## Lu3B5O12 (space group Pmna), interstitial O
HSE06 results
transition level above valence band (-1/-2): 4.07 eV
transition level below conduction band (-1/-2): 3.10 eV

## CuAlSnSe4 (copper aluminum tin selenide) (space group I-4), N on the Se site
DD-RSH-CAM results
remark: further charges may be stable
transition level above valence band (0/-1): 1.50 eV
transition level below conduction band (0/-1): 0.48 eV

## zinc-blende cadmium telluride (space group F-43m), missing Cd atom adjacent to In on the Cd site
HSE06 results
transition level above valence band (+1/-1): 0.33 eV
transition level below conduction band (+1/-1): 1.19 eV

## SiNO glass (atomic ratio Si:N:O = 40:40:20), Br on the N site, site-averaged
r²SCAN results
remark: the same calculation in HSE06 failed its lab check in oxides; a learned potential made the glass
transition level above valence band (+2/+1): 0.82 eV
transition level above valence band (+1/0): 0.21 eV
transition level above valence band (0/-1): 2.88 eV
transition level above valence band (+2/0): 0.51 eV

## magnesium sulphate (space group Cmcm), interstitial O
HSE06 results
transition level above valence band (+1/0): 1.21 eV
transition level below conduction band (+1/0): 6.57 eV
transition level above valence band (0/-2): 4.34 eV
transition level below conduction band (0/-2): 3.45 eV

## AgAsO5Sn (space group C2/c), Mn on the Sn site
r²SCAN with HSE06 band edges results
remark: further charges may be stable
transition level above valence band (0/-1): 1.38 eV
transition level below conduction band (0/-1): 0.91 eV

## 2H-copper indium oxide, interstitial In
HSE06 results
remark: further charges may be stable
transition level above valence band (+2/+1): 0.31 eV
transition level below conduction band (+2/+1): 1.37 eV

## LiNbO3-type magnesium metatitanate (space group R3c), missing Mg atom
HSE06 results
transition level above valence band (+3/+2): 0.91 eV
transition level below conduction band (+3/+2): 4.20 eV
transition level above valence band (+2/+1): 1.26 eV
transition level below conduction band (+2/+1): 3.85 eV

## alpha-aluminium oxide (space group R-3c), Zr on the Al site adjacent to Zr on the Al site
HSE06 results
transition level above valence band (+2/+1): 4.91 eV
transition level below conduction band (+2/+1): 3.19 eV
transition level above valence band (+1/0): 5.55 eV
transition level below conduction band (+1/0): 2.56 eV
transition level above valence band (0/-1): 6.58 eV
transition level below conduction band (0/-1): 1.52 eV

## sodium silicide (space group C2/c), missing Si atom, 8f lattice site located at 0.06, 0.2, 0.69
r²SCAN with HSE06 band edges results
transition level above valence band (+2/+1): 0.17 eV
transition level below conduction band (+2/+1): 1.51 eV
transition level above valence band (+1/0): 0.62 eV
transition level below conduction band (+1/0): 1.05 eV
transition level above valence band (0/-1): 1.46 eV
transition level below conduction band (0/-1): 0.22 eV

## HfSiO glass (atomic ratio Hf:Si:O = 16.7:16.7:66.7), K interstitial, site-averaged
HSE06 results
remark: this method failed its lab check; a learned potential made the glass; the carrier often lies away from the defect
transition level above valence band (+1/0): 5.13 eV
transition level below conduction band (+1/0): 0.81 eV

## C9H10N4S2 (space group P-1), Si on the N site
HSE06 results
transition level above valence band (+1/0): 1.34 eV
transition level below conduction band (+1/0): 2.87 eV
transition level above valence band (0/-1): 2.47 eV
transition level below conduction band (0/-1): 1.74 eV

## Sr4Bi2O (strontium bismuth oxide) (space group I4/mmm), missing O atom
DD-RSH-CAM results
remark: further charges may be stable; By its imaginary polar vibration the perfect crystal would distort at 0 K, and these numbers are for the undistorted form
transition level above valence band (+2/+1): 0.03 eV
transition level below conduction band (+2/+1): 1.49 eV
transition level above valence band (+1/0): 1.23 eV
transition level below conduction band (+1/0): 0.29 eV

## W2MoSe6 (space group P-6m2), Nb on W's site
r²SCAN+rVV10 with HSE06 band edges results
transition level above valence band (0/-1): 0.11 eV
transition level below conduction band (0/-1): 1.42 eV

## In2AlN3 (indium aluminum nitride) (space group Cmc21), Sn on the In site
r²SCAN with HSE06 band edges results
transition level above valence band (+1/0): 2.04 eV
transition level below conduction band (+1/0): 0.02 eV

## baddeleyite-type hafnium dioxide, F on the O site adjacent to C on the O site
HSE06 results
remark: C_O–F_O(+7) has rearranged away from the named sites; C_O–F_O(+7) may not be converged; C_O–F_O(+5) may not be converged
transition level above valence band (+7/+5): 1.95 eV
transition level below conduction band (+7/+5): 3.74 eV

## Cd5S4Se (space group R3m), missing S atom, 3a (0, 0, 0.25)
DD-RSH-CAM results
remark: further charges may be stable
transition level above valence band (+2/0): 1.43 eV
transition level below conduction band (+2/0): 0.79 eV

## Bi3NbO7 (bismuth niobium oxide) (space group P-1), missing O atom, 2i site at (0.28, 0.04, 0.43)
DD-RSH-CAM results
remark: further charges may be stable; By its imaginary polar vibration the perfect crystal would distort at 0 K, and these numbers are for the undistorted form
transition level above valence band (+2/0): 3.15 eV
transition level below conduction band (+2/0): 0.90 eV

## chalcopyrite cadmium tin phosphide, Sm on the Cd site
r²SCAN+rVV10 with HSE06 band edges results
remark: further charges may be stable; 4f levels left out
transition level above valence band (+1/0): 1.19 eV
transition level below conduction band (+1/0): 0.01 eV

## LaO glass (atomic ratio La:O = 40:60), Yb on the La site, site-averaged
r²SCAN results
remark: the same calculation in HSE06 failed its lab check; a learned potential made the glass
transition level above valence band (+1/0): 0.12 eV
transition level above valence band (0/-1): 2.75 eV

## Pb2Ti3O8 (lead titanium oxide) (space group C2/m), interstitial Ti
DD-RSH-CAM results
transition level above valence band (+4/+3): 2.10 eV
transition level below conduction band (+4/+3): 1.57 eV

## ZrTiS4 (space group C2/m), Ti vacancy
HSE06 results
transition level above valence band (0/-2): 0.76 eV
transition level below conduction band (0/-2): 0.35 eV
transition level above valence band (-2/-4): 0.96 eV
transition level below conduction band (-2/-4): 0.16 eV

## As4Ga4HgSe (space group R3m), C on the As site, 3a (0, 0, 0.85)
DD-RSH-CAM results
transition level above valence band (0/-1): 0.02 eV
transition level below conduction band (0/-1): 1.13 eV

## zinc-blende GeSi (space group F-43m), In on the Ge site
r²SCAN with HSE06 band edges results
transition level above valence band (0/-1): 0.14 eV
transition level below conduction band (0/-1): 0.95 eV

## beta-gallia, N on the O site adjacent to Al on the Ga site
PBE0 results
remark: Al_Ga–N_O(+4) has rearranged away from the named sites; Al_Ga–N_O(+3) has rearranged away from the named sites; the host may rearrange around Al_Ga–N_O(+4)
transition level above valence band (+4/+3): 1.39 eV

## CdZnSe2 (cadmium zinc selenide) (space group Pmn21), missing Cd atom
r²SCAN+rVV10 with HSE06 band edges results
remark: further charges may be stable
transition level above valence band (-1/-2): 0.85 eV
transition level below conduction band (-1/-2): 1.00 eV

## KTaP2O6(P2O7) (space group P212121), N on O's site, site 4a at 0.01 0.27 0.51
r²SCAN with HSE06 band edges results
transition level above valence band (0/-1): 2.17 eV
transition level below conduction band (0/-1): 3.26 eV

## spinel ZnIn2O4 (space group Fd-3m), Zn vacancy
HSE06 results
transition level above valence band (-1/-2): 1.23 eV
transition level below conduction band (-1/-2): 1.72 eV

## copper zinc silicon sulfide (space group Pc), missing Cu atom, 2a (0, 0.15, 0)
r²SCAN with HSE06 band edges results
transition level above valence band (0/-1): 0.17 eV
transition level below conduction band (0/-1): 2.88 eV

## Zn(NH3)CO3 (space group Pna21), antisite N on the O sublattice, 4a (0.01, 0.11, 0.72)
r²SCAN+rVV10 with HSE06 band edges results
transition level above valence band (0/-1): 2.91 eV
transition level below conduction band (0/-1): 2.89 eV

## CdPtGeO5 (space group C2/c), Ho on Cd's site
HSE06 results
remark: further charges may be stable; 4f levels left out
transition level above valence band (+1/0): 1.88 eV
transition level below conduction band (+1/0): 0.48 eV

## 4H-silicon carbide (space group P63mc), O on the C site adjacent to O on the C site
HSE06 results
transition level above valence band (+2/0): 2.36 eV
transition level below conduction band (+2/0): 0.78 eV
transition level above valence band (0/-1): 3.07 eV
transition level below conduction band (0/-1): 0.07 eV